crystal & space group & functional & result \\
\hline
Sr₂FeWO₆ & No. 2 & r2SCAN+U & unit cell volume 253.2 Å³; number of formula units Z 2 \\
cubic GaP & - & PBE & unit cell volume 167.3 Å³; number of atoms in the cell 8; volume per atom 20.91 Å³ \\
NbVRu3Si2 & R3m & PBEsol & unit cell volume (hexagonal axes) 301.7 Å³; number of formula units Z 3 \\
monoclinic GeP & C2/m & rev-vdW-DF2 & unit cell volume (Z = 12) 497.1 Å³ \\
alpha-PbO & - & HSE06+D3 & unit cell volume 76.48 Å³; number of atoms in the cell 4 \\
Be₂GeSiAs₄ & No. 82 & r²SCAN & unit cell volume 309.6 Å³; number of atoms in the cell 16; volume per atom 19.35 Å³ \\
SrScPt₂Ga₄ & No. 38 & r²SCAN & unit cell volume (16 atoms) 298.1 Å³ \\
SiGeC₃ & No. 8 & HSE06 & unit cell volume (20 atoms) 204.7 Å³ \\
Ca₄IrIn & No. 2 & r²SCAN & unit cell volume 356.0 Å³; number of atoms in the cell 12 \\
Mg₂CdZnSe₄ & No. 8 & vdW-DF-cx & unit cell volume (16 atoms) 426.6 Å³ \\
SrCuZnF₇ & No. 11 & r²SCAN & unit cell volume (Z = 2) 252.4 Å³; volume per atom 12.62 Å³ \\
In₄PSb₃ & No. 8 & PBEsol & unit cell volume 514.0 Å³; number of formula units Z 2 \\
LiRh₂Sn & No. 225 & r²SCAN & unit cell volume 231.8 Å³; number of formula units Z 4 \\
HfTaMn₄ & No. 187 & r²SCAN & unit cell volume 180.0 Å³; number of formula units Z 2 \\
Ti3WAl4 & C2/m & HSE06 & unit cell volume 250.4 Å³; number of atoms in the cell 16; volume per atom 15.65 Å³ \\
FeCo₂Ir₂ZnGa₂ & No. 42 & r²SCAN & unit cell volume 813.8 Å³; number of atoms in the cell 64; volume per atom 12.72 Å³ \\